With vdW-DF-cx, we obtain for YSn2 (space group Cmcm) a total magnetic moment per atom of 0.00 μ_B/atom. Calculations on tetragonal dimanganese boride with revPBE+D3 (remark: in its own antiferromagnetic order) yield a total magnetic moment per atom of 0.00 μ_B/atom. With r2SCAN+U, we obtain for LaFePoO6 (space group P-31c) a total magnetic moment per atom of 0.00 μ_B/atom. With r2SCAN+rVV10, we obtain for CaAg2Te2 (space group P-3m1) a total magnetic moment per atom of 0.00 μ_B/atom.